Calculated properties

TaRhPdPt in I-4m2 by DFT-r2SCAN => interband ε2 (3 eV) 31, interband ε2 (5 eV) 9.8
YAuSi3 in P2/m by DFT-r2SCAN => interband ε2 (0.5 eV) 48, interband ε2 (0.75 eV) 32, interband ε2 (1 eV) 27, interband ε2 (1.25 eV) 24, interband ε2 (1.5 eV) 22, interband ε2 (2 eV) 22
ZrTiW in Imma by DFT-r2SCAN => interband ε2 (0.5 eV) 119, interband ε2 (0.75 eV) 55, interband ε2 (1 eV) 31, interband ε2 (1.25 eV) 37, interband ε2 (1.5 eV) 29, interband ε2 (2 eV) 27
Ba2MgPt2 in Immm by DFT-r2SCAN => interband ε2 (3 eV) 8.2, interband ε2 (5 eV) 5.2
LiRhAl2 in Fm-3m by DFT-r2SCAN => interband ε2 (0.5 eV) 43, interband ε2 (0.75 eV) 31, interband ε2 (1 eV) 12, interband ε2 (1.25 eV) 5.8, interband ε2 (1.5 eV) 3.7, interband ε2 (2 eV) 2.6
Li3SmSb2 in P-3m1 by DFT-r2SCAN => interband ε2 (0.5 eV) 0.11, interband ε2 (0.75 eV) 0.02, interband ε2 (1 eV) 0.82, interband ε2 (1.25 eV) 8.1, interband ε2 (1.5 eV) 10, interband ε2 (2 eV) 14
Ca2NiSn8 in P4/mmm by DFT-r2SCAN => interband ε2 (3 eV) 11, interband ε2 (5 eV) 4.9
Y5HfAs6 in C2/m by DFT-r2SCAN => interband ε2 (3 eV) 11, interband ε2 (5 eV) 9.2
CaAgAl6 in P4/mmm by DFT-r2SCAN => interband ε2 (0.5 eV) 27, interband ε2 (0.75 eV) 37, interband ε2 (1 eV) 33, interband ε2 (1.25 eV) 27, interband ε2 (1.5 eV) 26, interband ε2 (2 eV) 37
LaMg6Sn6 in Immm by DFT-r2SCAN => interband ε2 (0.5 eV) 93, interband ε2 (0.75 eV) 52, interband ε2 (1 eV) 40, interband ε2 (1.25 eV) 31, interband ε2 (1.5 eV) 31, interband ε2 (2 eV) 29
Hf6Cu7Zn16 in Fm-3m by DFT-r2SCAN => interband ε2 (0.5 eV) 92, interband ε2 (0.75 eV) 53, interband ε2 (1 eV) 48, interband ε2 (1.25 eV) 48, interband ε2 (1.5 eV) 31, interband ε2 (2 eV) 20
Mg2Al5 in C2/c by DFT-r2SCAN => interband ε2 (3 eV) 5.0, interband ε2 (5 eV) 1.1
BaAu2As2 in C2/m by DFT-r2SCAN => interband ε2 (3 eV) 14, interband ε2 (5 eV) 6.6
FeCo2Ir in P4/mmm by DFT-r2SCAN => interband ε2 (0.5 eV) 39, interband ε2 (0.75 eV) 36, interband ε2 (1 eV) 39, interband ε2 (1.25 eV) 41, interband ε2 (1.5 eV) 34, interband ε2 (2 eV) 28
Nb4AuC3 in P63/mmc by DFT-r2SCAN => interband ε2 (0.5 eV) 55, interband ε2 (0.75 eV) 42, interband ε2 (1 eV) 37, interband ε2 (1.25 eV) 45, interband ε2 (1.5 eV) 35, interband ε2 (2 eV) 25
Y12Cu6Al in Im-3 by DFT-r2SCAN => interband ε2 (3 eV) 8.0, interband ε2 (5 eV) 5.7
La4SiTeS2 in P2/m by r²SCAN+rVV10 => interband ε2 (3 eV) 5.9, interband ε2 (5 eV) 7.7
Sr2Zn3Ga in Fmmm by DFT-r2SCAN => interband ε2 (0.5 eV) 93, interband ε2 (0.75 eV) 38, interband ε2 (1 eV) 27, interband ε2 (1.25 eV) 23, interband ε2 (1.5 eV) 18, interband ε2 (2 eV) 6.4
K2MgNpO6 in Fm-3m by DFT-r2SCAN => interband ε2 (3 eV) 3.4, interband ε2 (5 eV) 3.1
Li4MgPt2In in P-4m2 by DFT-r2SCAN => interband ε2 (3 eV) 6.4, interband ε2 (5 eV) 4.9
Ba2Pd3P in Pmm2 by DFT-r2SCAN => interband ε2 (3 eV) 9.1, interband ε2 (5 eV) 4.3
PrFeSi in P4/nmm by DFT-r2SCAN => interband ε2 (3 eV) 10, interband ε2 (5 eV) 9.6
MgCrB4 in I-4m2 by DFT-r2SCAN => interband ε2 (0.5 eV) 47, interband ε2 (0.75 eV) 22, interband ε2 (1 eV) 17, interband ε2 (1.25 eV) 14, interband ε2 (1.5 eV) 11, interband ε2 (2 eV) 12
CaAg3Au2 in C2/m by DFT-r2SCAN => interband ε2 (3 eV) 3.7, interband ε2 (5 eV) 4.8
NiCoSe4 in P2/m by r²SCAN+rVV10 => interband ε2 (0.5 eV) 30, interband ε2 (0.75 eV) 27, interband ε2 (1 eV) 28, interband ε2 (1.25 eV) 30, interband ε2 (1.5 eV) 24, interband ε2 (2 eV) 22
Sr2RuRh3Si4 in P-4m2 by DFT-r2SCAN => interband ε2 (3 eV) 13, interband ε2 (5 eV) 5.8
Sr2Sn3Ge in Pmm2 by DFT-r2SCAN => interband ε2 (0.5 eV) 18, interband ε2 (0.75 eV) 41, interband ε2 (1 eV) 22, interband ε2 (1.25 eV) 16, interband ε2 (1.5 eV) 12, interband ε2 (2 eV) 14
La5PdIn4 in P4/mmm by DFT-r2SCAN => interband ε2 (0.5 eV) 63, interband ε2 (0.75 eV) 43, interband ε2 (1 eV) 32, interband ε2 (1.25 eV) 25, interband ε2 (1.5 eV) 23, interband ε2 (2 eV) 22
Sr7Sb3O2 in I4/mmm by r²SCAN+rVV10 => interband ε2 (0.5 eV) 14, interband ε2 (0.75 eV) 9.5, interband ε2 (1 eV) 6.3, interband ε2 (1.25 eV) 2.5, interband ε2 (1.5 eV) 1.5, interband ε2 (2 eV) 0.16
Li2ZnGe in P6_3/mmc by DFT-r2SCAN => interband ε2 (0.5 eV) 3.2, interband ε2 (0.75 eV) 1.1, interband ε2 (1 eV) 0.43, interband ε2 (1.25 eV) 1.4, interband ε2 (1.5 eV) 3.3, interband ε2 (2 eV) 6.2
MgMn2Ni9 in P4/mmm by DFT-r2SCAN => interband ε2 (3 eV) 15, interband ε2 (5 eV) 7.7
AuGe3Te4 in Amm2 by r²SCAN+rVV10 => interband ε2 (3 eV) 14, interband ε2 (5 eV) 2.5